Compound, Space group, Case, Theory, Remark, Result
sinoite (Si2N2O), -, (Al_Si + Va_N) complex, DFT (r2SCAN), Al_Si–v_N(+2) can rearrange into a lower defect; Al_Si–v_N can rearrange into a lower defect; v_N(+3) can rearrange into a lower defect; v_N can rearrange into a lower defect, "binding energy of the complex (Al_Si^{-} + Va_N^{3+} → (Al_Si–Va_N)^{2+}, isolated defects minus complex) 2.79 eV"
sapphire (Al2O3), -, (N_O + Va_Al) complex, hybrid DFT (HSE06), N_O–v_Al can rearrange into a lower defect; v_Al can rearrange into a lower defect, "binding energy of the complex (N_O^{0} + Va_Al^{0} → (N_O–Va_Al)^{0}, isolated defects minus complex) 3.69 eV; binding energy of the complex (N_O^{0} + Va_Al^{-} → (N_O–Va_Al)^{-}, isolated defects minus complex) 2.70 eV; binding energy of the complex (N_O^{0} + Va_Al^{3-} → (N_O–Va_Al)^{3-}, isolated defects minus complex) 0.19 eV"
m-ZrO2, -, (Ta_Zr + Va_O) complex, hybrid DFT (HSE06), -, "binding energy of the complex (Fermi level at the host's own trapped hole's level, isolated defects minus complex) -0.32 eV; binding energy of the complex (Fermi level in the middle of the gap, isolated defects minus complex) -0.32 eV; binding energy of the complex (neutral pair from neutral constituents, isolated defects minus complex) 0.55 eV"
HfZrO4, Pc, "interstitial H next to interstitial H, an ordered alloy", DFT (r2SCAN), -, "binding energy of the complex (H_i^{+} + H_i^{+} → (H_i–H_i)^{2+}, isolated defects minus complex) -0.14 eV; binding energy of the complex (H_i^{-} + H_i^{+} → (H_i–H_i)^{0}, isolated defects minus complex) 0.33 eV; binding energy of the complex (H_i^{-} + H_i^{-} → (H_i–H_i)^{2-}, isolated defects minus complex) 0.37 eV"
GaSb, -, (Zn_Ga + Va_Ga) complex, DFT (r2SCAN), -, "binding energy of the complex (Zn_Ga^{-} + Va_Ga^{2-} → (Zn_Ga–Va_Ga)^{3-}, isolated defects minus complex) -0.36 eV; binding energy of the complex (Zn_Ga^{-} + Va_Ga^{3-} → (Zn_Ga–Va_Ga)^{4-}, isolated defects minus complex) -0.64 eV"
BN, F-43m, (Be_B + H_i) complex, hybrid DFT (HSE06), -, "binding energy of the complex (Fermi level at the valence band maximum, isolated defects minus complex) 1.79 eV; binding energy of the complex (Fermi level in the middle of the gap, isolated defects minus complex) 1.79 eV; binding energy of the complex (Fermi level at the conduction band minimum, isolated defects minus complex) -0.30 eV; binding energy of the complex (neutral pair from neutral constituents, isolated defects minus complex) 5.72 eV"
o-HfO2, Pca21, (H_i + H_i) complex, hybrid DFT (HSE06), -, "binding energy of the complex (Fermi level at the host's own trapped hole's level, isolated defects minus complex) -0.11 eV; binding energy of the complex (Fermi level in the middle of the gap, isolated defects minus complex) -0.11 eV; binding energy of the complex (Fermi level at the conduction band minimum, isolated defects minus complex) 0.31 eV; binding energy of the complex (neutral pair from neutral constituents, isolated defects minus complex) 3.20 eV"
beta-Si3N4, -, (P_Si + Va_Si) complex, DFT (r2SCAN), the host may rearrange around P_Si–v_Si(0); P_Si–v_Si can rearrange into a lower defect; v_Si can rearrange into a lower defect, "binding energy of the complex (P_Si^{+} + Va_Si^{-} → (P_Si–Va_Si)^{0}, isolated defects minus complex) 1.54 eV"
alpha-quartz GeO2, P3121, Hf on Ge's site next to Y on Ge's site, hybrid DFT (HSE06), Hf_Ge–Y_Ge(0) is lower with its parts further apart; Y_Ge can rearrange into a lower defect, "binding energy of the complex (Hf_Ge^{0} + Y_Ge^{0} → (Hf_Ge–Y_Ge)^{0}, isolated defects minus complex) 0.20 eV"
CuAu-I ordered In0.5Ga0.5As, P-4m2, "(S_As + Va_Ga) complex, an ordered alloy", hybrid DFT (HSE06), v_Ga can rearrange into a lower defect, "binding energy of the complex (Fermi level in the middle of the gap, isolated defects minus complex) 1.13 eV; binding energy of the complex (Fermi level at the conduction band minimum, isolated defects minus complex) 1.34 eV"
AlN, -, (Zr_Al + Va_Al) complex, hybrid DFT (HSE06), v_Al can rearrange into a lower defect, "binding energy of the complex (Fermi level at the valence band maximum, isolated defects minus complex) -0.53 eV; binding energy of the complex (Fermi level in the middle of the gap, isolated defects minus complex) 2.18 eV; binding energy of the complex (Fermi level at the conduction band minimum, isolated defects minus complex) 0.87 eV; binding energy of the complex (neutral pair from neutral constituents, isolated defects minus complex) 3.97 eV"
zinc-blende GaAs, F-43m, Se on As's site next to interstitial H, hybrid DFT (HSE06), -, "binding energy of the complex (Se_As^{+} + H_i^{+} → (Se_As–H_i)^{2+}, isolated defects minus complex) -0.38 eV; binding energy of the complex (Se_As^{+} + H_i^{-} → (Se_As–H_i)^{0}, isolated defects minus complex) 0.79 eV"
α-quartz SiO2, -, (As_Si + Va_Si) complex, PBE0, As_Si–v_Si(-5) can rearrange into a lower defect; the host may rearrange around As_Si–v_Si(-5); As_Si–v_Si(-5) may not be converged; v_Si(-4) may not be converged, "binding energy of the complex (As_Si^{-} + Va_Si^{4-} → (As_Si–Va_Si)^{5-}, isolated defects minus complex) -0.90 eV"
monoclinic Ga2O3, -, (Al_Ga + F_O) complex, DFT (r2SCAN), -, "binding energy of the complex (Al_Ga^{0} + F_O^{+} → (Al_Ga–F_O)^{+}, isolated defects minus complex) 0.00 eV"
GaN, -, (Be_Ga + S_N) complex, hybrid DFT (HSE06), -, "binding energy of the complex (Be_Ga^{-} + S_N^{+} → (Be_Ga–S_N)^{0}, isolated defects minus complex) 1.21 eV"
diamond cubic Si, Fd-3m, B on Si's site next to Pt on Si's site, hybrid DFT (HSE06), -, "binding energy of the complex (B_Si^{-} + Pt_Si^{2+} → (B_Si–Pt_Si)^{+}, isolated defects minus complex) 0.65 eV; binding energy of the complex (B_Si^{-} + Pt_Si^{+} → (B_Si–Pt_Si)^{0}, isolated defects minus complex) 0.43 eV; binding energy of the complex (B_Si^{-} + Pt_Si^{0} → (B_Si–Pt_Si)^{-}, isolated defects minus complex) 0.09 eV"
4H-SiC, P63mc, (Va_Si + O_i) complex, hybrid DFT (HSE06), v_Si–O_i(0) can rearrange into a lower defect; v_Si–O_i can rearrange into a lower defect; v_Si can rearrange into a lower defect, "binding energy of the complex (Va_Si^{0} + O_i^{0} → (Va_Si–O_i)^{0}, isolated defects minus complex) 3.35 eV"
wurtzite ZnO, P63mc, Mg on Zn's site next to Na on Zn's site, hybrid DFT (HSE06), a level of Na_Zn may be missing, "binding energy of the complex (Fermi level in the middle of the gap, isolated defects minus complex) -0.01 eV; binding energy of the complex (Fermi level at the conduction band minimum, isolated defects minus complex) -0.01 eV"
molybdenite (MoS2), P63/mmc, (N_S + Re_Mo) complex, hybrid DFT (HSE06), the donor level of Re_Mo is probably too deep, "binding energy of the complex (Fermi level in the middle of the gap, isolated defects minus complex) 0.53 eV; binding energy of the complex (neutral pair from neutral constituents, isolated defects minus complex) 1.25 eV"
CaF2, Fm-3m, O on F's site next to a vacancy of Ca, hybrid DFT (HSE06), the host may rearrange around O_F–v_Ca(-1); O_F–v_Ca can rearrange into a lower defect; the host may rearrange around v_Ca(0), "binding energy of the complex (neutral pair from neutral constituents, isolated defects minus complex) 0.90 eV"
alpha-SnO, P4/nmm, (K_Sn + Y_Sn) complex, DFT (r2SCAN), -, "binding energy of the complex (K_Sn^{-} + Y_Sn^{+} → (K_Sn–Y_Sn)^{0}, isolated defects minus complex) 0.27 eV"
Cu2O, Pn-3m, Zn on Cu's site next to interstitial H, DFT (r2SCAN), -, "binding energy of the complex (Zn_Cu^{+} + H_i^{+} → (Zn_Cu–H_i)^{2+}, isolated defects minus complex) -0.23 eV; binding energy of the complex (Zn_Cu^{+} + H_i^{0} → (Zn_Cu–H_i)^{+}, isolated defects minus complex) 0.39 eV; binding energy of the complex (Zn_Cu^{0} + H_i^{0} → (Zn_Cu–H_i)^{0}, isolated defects minus complex) 0.88 eV"
ZrSiO4, I41/amd, La on Zr's site next to N on O's site, PBE0, La_Zr–N_O(+3) may not be converged; the host may rearrange around La_Zr–N_O(+3); the host may rearrange around N_O(+4), "binding energy of the complex (La_Zr^{-} + N_O^{4+} → (La_Zr–N_O)^{3+}, isolated defects minus complex) 1.25 eV"
hexagonal La2O3, P-3m1, Al on La's site next to a vacancy of La, hybrid DFT (HSE06), the host may rearrange around Al_La–v_La(0); Al_La–v_La can rearrange into a lower defect; the host may rearrange around v_La(0), "binding energy of the complex (Al_La^{0} + Va_La^{0} → (Al_La–Va_La)^{0}, isolated defects minus complex) 0.49 eV"